Calculations on MnVS3 (manganese vanadium sulfide) in P-1 with r2SCAN meta-GGA yield a conventional cell volume (Z = 2) of 178.0 Å³ and a volume per atom of 17.80 Å³.
With GGA-PBEsol, we obtain for NaCdP (sodium cadmium phosphide) in P6_3/mmc a conventional cell volume (Z = 2) of 133.4 Å³.
With GGA-PBE, we obtain for SnC7 in P-43m a conventional cell volume of 65.17 Å³ and a number of formula units Z of 1.
With PET-OMAD-S (machine-learned potential), we obtain for Sn8STe7 in Pmmm a conventional cell volume of 481.0 Å³ and a number of formula units Z of 1.
Calculations on intermetallic Y3Cu in P4/mmm with rMS-RPBEl yield a conventional cell volume of 110.2 Å³ and a number of atoms in the cell of 4.
Calculations on C8H20Cl4Se2Sn in P2_1/c with r2SCAN+D3(BJ)-ATM yield a conventional cell volume of 825.1 Å³, a number of formula units Z of 2 and a volume per atom of 11.79 Å³.
With HSE06 hybrid DFT, we obtain for CuCd(SeO3)2 in P21/c a conventional cell volume of 598.0 Å³ and a number of formula units Z of 4.
With GGA-PBEsol, we obtain for HfNb2Ti3N6 in P312 a conventional cell volume (12 atoms) of 124.6 Å³.
With GGA-PBEsol, we obtain for Mg2Ag3In in P-3m1 a conventional cell volume of 108.5 Å³, a number of formula units Z of 1 and a volume per atom of 18.08 Å³.
With GGA-PBE, we obtain for intermetallic BaSn3 in Pm-3m a conventional cell volume of 123.9 Å³ and a number of formula units Z of 1.
Calculations on intermetallic YMnIn in C2/m with r2SCAN meta-GGA yield a conventional cell volume (12 atoms) of 254.6 Å³.
Calculations on intermetallic AuLi4 in I4/m with GGA-PBEsol yield a conventional cell volume (10 atoms) of 156.6 Å³ and a volume per atom of 15.66 Å³.
With r2SCAN+D3(BJ), we obtain for LiAuSb in P4222 a conventional cell volume of 263.1 Å³ and a number of formula units Z of 4.
Calculations on Ti3Mo3Ge2Si in P-62m with r2SCAN meta-GGA yield a conventional cell volume of 138.6 Å³ and a number of atoms in the cell of 9.
With GGA-PBEsol, we obtain for HfWCAl in R3m a conventional cell volume (hexagonal axes, 12 atoms) of 175.5 Å³ and a volume per atom of 14.63 Å³.
With WC, we obtain for MgCdSe2 in P4/mmm a conventional cell volume of 86.33 Å³ and a number of formula units Z of 1.
With PET-OMat-S (machine-learned potential), we obtain for ErAgTe2 in P-421m a conventional cell volume (Z = 2) of 234.7 Å³.
Calculations on intermetallic Pd8Sn in I4/mmm with r2SCAN meta-GGA yield a conventional cell volume (18 atoms) of 277.7 Å³ and a volume per atom of 15.43 Å³.
With r2SCAN+rVV10, we obtain for intermetallic KAlSn5 in P1 a conventional cell volume (Z = 1) of 227.1 Å³ and a volume per atom of 32.44 Å³.
Calculations on BaMgTe2 (barium magnesium telluride) in P4/mmm with r2SCAN meta-GGA yield a conventional cell volume (4 atoms) of 147.0 Å³.
Calculations on GeSiN2O in Cc with SevenNet-l3i5 (machine-learned potential) yield a conventional cell volume (Z = 4) of 262.3 Å³.
Calculations on Cs2SrPbF6 (cesium strontium lead fluoride) in Fm-3m with GGA-PBEsol yield a conventional cell volume of 867.2 Å³ and a number of formula units Z of 4.
Calculations on Sr3Ni2O5 (strontium nickel oxide) in Immm with PET-OMat-S (machine-learned potential) yield a conventional cell volume (Z = 2) of 284.5 Å³ and a volume per atom of 14.23 Å³.
With EAM (force field), we obtain for intermetallic Ti4WCu3 in P4/mmm a conventional cell volume (Z = 1) of 122.2 Å³ and a volume per atom of 15.28 Å³.